{"formula": "film of palladium (111) on hafnium oxide (210) (polar orthorhombic hafnia structure)", "xc": "r²SCAN+rVV10", "remark": "this method failed a lab check: a work of adhesion's change between two substrates", "work of interfacial separation per unit area [J/m²]": 1.49, "adhesion energy W_ad (capped at twice the metal's surface energy) [J/m²]": 1.49, "equilibrium wetting angle θ_eq [degrees]": 102}
{"formula": "film of sodium (110) on Al-terminated Ti2AlN (0001) (211 MAX type)", "xc": "r²SCAN+rVV10", "work of interfacial separation per unit area [J/m²]": 0.870, "adhesion energy W_ad (capped at twice the metal's surface energy) [J/m²]": 0.526, "equilibrium wetting angle θ_eq [degrees]": 0, "interfacial distance [angstrom]": 2.75}
{"formula": "FeNi (001)/ThRh3 (100)", "xc": "r²SCAN+rVV10", "interface separation energy [J/m²]": 5.21, "shortest nearest-neighbour distance across the interface [angstrom]": 2.49, "work function difference (film minus the substrate) [eV]": -0.0314}
{"formula": "indium phosphide (110)/beryllium telluride (110)", "xc": "r²SCAN+rVV10", "interface separation work (W_sep) [J/m²]": 1.48, "smallest atom-to-atom distance between the two slabs [angstrom]": 2.13, "interface dipole potential step [eV]": -0.03}
{"formula": "K(110) on MoC(10−10) (tungsten carbide structure)", "xc": "r²SCAN+rVV10", "work of interfacial separation per unit area [J/m²]": 1.40, "adhesion energy W_ad (capped at twice the metal's surface energy) [J/m²]": 0.26, "equilibrium wetting angle θ_eq [degrees]": 0, "interfacial distance [angstrom]": 2.48}
{"formula": "Sr3As4 (110)/zinc telluride (100)", "xc": "r²SCAN+rVV10", "interface separation energy [J/m²]": 0.79, "shortest nearest-neighbour distance across the interface [angstrom]": 2.35, "interface dipole barrier [eV]": -1.51}
{"formula": "zinc germanium phosphide (110)/copper gallium sulfide (110)", "xc": "r²SCAN+rVV10", "interface separation energy [J/m²]": 1.71, "shortest nearest-neighbour distance across the interface [angstrom]": 2.22, "interface dipole barrier [eV]": -0.0209}
{"formula": "tetrapalladium sulfide (001)/GST (0001)", "xc": "r²SCAN+rVV10", "remark": "this method failed a lab check: work of separation", "interface separation energy [J/m²]": 1.81}
{"formula": "SrPd2 (100)/barium oxide (100)", "xc": "r²SCAN+rVV10", "remark": "this method failed a lab check: work of separation", "interface separation energy [J/m²]": 1.30}
{"formula": "trivanadium silicide (110)/silver gallium selenide (110)", "xc": "r²SCAN+rVV10", "remark": "this method failed a lab check: work of separation", "interface separation energy [J/m²]": 2.86}
{"formula": "zirconium monosilicide (001)/PtCoO2 (0001), fit 2", "xc": "r²SCAN+rVV10", "interface separation energy [J/m²]": 5.96, "shortest nearest-neighbour distance across the interface [angstrom]": 2.30, "work function difference (film minus the substrate) [eV]": -1.62}
{"formula": "zirconium disilicide (010)/Ni2In3 (0001)", "xc": "r²SCAN+rVV10", "interface separation energy [J/m²]": 2.39, "shortest nearest-neighbour distance across the interface [angstrom]": 2.73, "work function difference (film minus the substrate) [eV]": -0.22}
{"formula": "magnesium antimonide (0001)/gallium arsenide (110)", "xc": "r²SCAN+rVV10", "interface separation energy [J/m²]": 0.815, "shortest nearest-neighbour distance across the interface [angstrom]": 2.58, "interface dipole barrier [eV]": -1.22}
{"formula": "Mo2GaC (0001)/zirconium silicon selenide (001)", "xc": "r²SCAN+rVV10", "interface separation energy [J/m²]": 2.33, "shortest nearest-neighbour distance across the interface [angstrom]": 2.56, "work function difference (film minus the substrate) [eV]": -0.10}
{"formula": "P42/mbc PdSe(110) on P42/mnm MgF2(110)", "xc": "r²SCAN+rVV10", "interface separation energy [J/m²]": 0.174, "shortest nearest-neighbour distance across the interface [angstrom]": 2.80, "interface dipole barrier [eV]": -0.426}
{"formula": "cobalt monosilicide (100)/bismuth silicon oxide (100)", "xc": "r²SCAN+rVV10", "remark": "this method failed a lab check: work of separation", "interface separation energy [J/m²]": 1.31}
{"formula": "niobium diselenide (0001)/silver aluminum selenide (110), fit 3", "xc": "r²SCAN+rVV10", "remark": "this method failed a lab check: work of separation", "interface separation energy [J/m²]": 0.209}
{"formula": "indium nitride (10-10)/silicon (110)", "xc": "r²SCAN+rVV10", "interface separation energy [J/m²]": 2.47, "shortest nearest-neighbour distance across the interface [angstrom]": 1.78, "interface dipole barrier [eV]": -0.753}
{"formula": "tantalum disilicide (0001)/ZnPtF6 (01-12)", "xc": "r²SCAN+rVV10", "remark": "this method failed a lab check: work of separation", "interface separation energy [J/m²]": 2.22}
{"formula": "copper (100)/tetragonal lead titanate (100)", "xc": "r²SCAN+rVV10", "remark": "this method failed a lab check: work of separation", "interface separation energy [J/m²]": 1.35}
{"formula": "film of iridium (111) on strontium orthotitanate (001) (K2NiF4 type)", "xc": "r²SCAN+rVV10", "remark": "the interface didn't stay intact; this method failed a lab check: a work of adhesion's change between two substrates", "work of interfacial separation per unit area [J/m²]": 1.10, "adhesion energy W_ad (capped at twice the metal's surface energy) [J/m²]": 1.10, "equilibrium wetting angle θ_eq [degrees]": 128}
{"formula": "1T'-MoTe2 (001)/yttrium oxyfluoride (01-12)", "xc": "r²SCAN+rVV10", "remark": "this method failed a lab check: work of separation", "interface separation energy [J/m²]": 0.323}
{"formula": "antimony telluride (0001)/GST (0001)", "xc": "r²SCAN+rVV10", "interface separation energy [J/m²]": 0.34, "shortest nearest-neighbour distance across the interface [angstrom]": 3.89, "interface dipole barrier [eV]": 0.02}
{"formula": "ThRh3 (100)/arsenic telluride (100)", "xc": "r²SCAN+rVV10", "remark": "this method failed a lab check: work of separation", "interface separation energy [J/m²]": 3.22}